Computed values

Q: What does r2SCAN shifted to the HSE06 gap give for MnPF [P-1, #2]?
A: The calculated absorption edge offset above Eg is 0.64 eV, the photon energy hν at the 10 per micron onset of direct absorption is 1.28 eV and the maximum theoretical PV efficiency for a 0.5-micrometer-thick absorber (direct absorption only) is 9.5 %.

Task: estimate the r2SCAN+rVV10 shifted to the HSE06 gap result for Bi2O2ICl [P4mm, #99].
Answer: calculated absorption edge offset above Eg 0.77 eV, photon energy hν at the 10 per micron onset of direct absorption 3.93 eV, direct optical absorption coefficient α at λ = 589 nm 0.00 per μm and maximum theoretical PV efficiency for a 0.5-micrometer-thick absorber (direct absorption only) 2.9 %

Q: What does r2SCAN+U+rVV10 shifted to the HSE06 gap give for cesium sodium manganese chloride (CsNaMnCl6) [P312, #149]?
A: The calculated absorption edge offset above Eg is 0.10 eV, the photon energy hν at the 10 per micron onset of direct absorption is 2.80 eV, the direct optical absorption coefficient α at λ = 589 nm is 0.00 per μm and the maximum theoretical PV efficiency for a 0.5-micrometer-thick absorber (direct absorption only) is 11.8 %.

Q: What does r2SCAN+rVV10 shifted to the HSE06 gap give for NaIn2PaSe4 [P2/m]?
A: The calculated absorption edge offset above Eg is 0.77 eV, the photon energy hν at the 10 per micron onset of direct absorption is 2.18 eV, the direct optical absorption coefficient α at λ = 589 nm is 5.9 per μm and the maximum theoretical PV efficiency for a 0.5-micrometer-thick absorber (direct absorption only) is 13.3 %.

Task: estimate the r2SCAN shifted to the HSE06 gap result for Na2BiSbS4 [P2/m].
Answer: calculated absorption edge offset above Eg 0.54 eV, photon energy hν at the 10 per micron onset of direct absorption 2.57 eV, direct optical absorption coefficient α at λ = 589 nm 0.71 per μm and maximum theoretical PV efficiency for a 0.5-micrometer-thick absorber (direct absorption only) 15.2 %

Q: What does r2SCAN+rVV10 shifted to the HSE06 gap give for Sn2TeS6 [P-31m]?
A: The calculated absorption edge offset above Eg is 0.65 eV, the photon energy hν at the 10 per micron onset of direct absorption is 2.09 eV, the direct optical absorption coefficient α at λ = 589 nm is 13 per μm and the maximum theoretical PV efficiency for a 0.5-micrometer-thick absorber (direct absorption only) is 13.8 %.

Q: What does r2SCAN shifted to the HSE06 gap give for lanthanum titanium sulfide (LaTiS3) [Pnma, #62]?
A: The calculated absorption edge offset above Eg is 0.12 eV, the photon energy hν at the 10 per micron onset of direct absorption is 1.44 eV and the maximum theoretical PV efficiency for a 0.5-micrometer-thick absorber (direct absorption only) is 30.4 %.

Q: What does r2SCAN shifted to the HSE06 gap give for cobalt indium titanium sulfide (CoInTiS3) [P2_1/m, #11]?
A: The calculated absorption edge offset above Eg is 0.07 eV, the photon energy hν at the 10 per micron onset of direct absorption is 1.68 eV, the direct optical absorption coefficient α at λ = 589 nm is 27 per μm and the maximum theoretical PV efficiency for a 0.5-micrometer-thick absorber (direct absorption only) is 30.6 %.